| formula | space group | system | method | remark | result | lab value |
|---|---|---|---|---|---|---|
| SnTe | Pnma | - | r²SCAN and r²SCAN+rVV10 | - | highest LO frequency of the IR-active modes 148 1/cm | SnTe (rock salt, Fm-3m): zone-centre LO phonon 17.2 meV (4 K) |
| CrMoO4 | I41md | - | r²SCAN+U and HSE06 | signs depend on the cell's orientation | piezoelectric modulus e15 -0.32 C/m²; piezoelectric modulus e31 -0.17 C/m²; piezoelectric modulus e33 -1.93 C/m² | - |
| Co2Ni | P-3m1 | - | r2SCAN | - | density ρ 9.20 g/cc; signed distance to the hull of all other phases (positive above) 39 meV per atom; cohesive energy of the solid 4.69 eV/atom; density of states at the Fermi level 0.82 per eV per atom | - |
| KScPuCl6 | P-31c | - | HSE06 | - | theoretical direct band gap 1.12 eV | - |
| PbThTe3 | P21/m | - | r²SCAN+rVV10 | - | ΔE_hull 19 meV per atom; cohesive energy of the solid 4.42 eV/atom; density ρ 7.92 g/cc; DFT+SOC formation energy -0.992 eV/atom | - |
| Al2 Te3 | Cc | - | r²SCAN+rVV10 | - | modulus of rigidity 19 GPa; Young modulus 47 GPa | - |
| F2 Fe1 O2 Sr2 | I4/mmm | -1.2% uniaxial strain parallel to [110] | r2SCAN | - | lowest zone-center optical phonon frequency (negative if imaginary) 121.9 1/cm | - |
| Ge2 Ni1 Sc6 | P-62m | - | r2SCAN | - | imaginary dielectric function ε2 (interband only) at 0.5 eV 41; imaginary dielectric function ε2 (interband only) at 0.75 eV 26; imaginary dielectric function ε2 (interband only) at 1 eV 33; imaginary dielectric function ε2 (interband only) at 1.25 eV 23; imaginary dielectric function ε2 (interband only) at 1.5 eV 19; imaginary dielectric function ε2 (interband only) at 2 eV 11 | - |
| Co1 P1 Pa1 | P-3m1 | - | r2SCAN | - | Pa 6d contribution to N(EF) in states per eV per Pa atom 0.56; Pa 5f contribution to N(EF) in states per eV per Pa atom 0.96; Co 3d contribution to N(EF) in states per eV per Co atom 0.35; P 3p contribution to N(EF) in states per eV per P atom 0.070 | - |
| CoBr2 | P-3m1 | - | BEEF-vdW | - | elastic stiffness c33 16.1 GPa; elastic stiffness c44 3.1 GPa; elastic stiffness c66 15.9 GPa | - |
| C | C2/m | +1% uniaxial strain parallel to [100] | mBJ | - | theoretical energy band gap 4.64 eV | unstrained C (diamond, Fd-3m): band gap 5.45 eV |
| ordered ZnGe0.5Si0.5N2 | P21 | Al on the Si site | r²SCAN with HSE06 band edges | further charges may be stable | (0/1-) thermodynamic transition level above the valence band edge 0.69 eV; (0/1-) thermodynamic transition level below the conduction band edge 3.47 eV | - |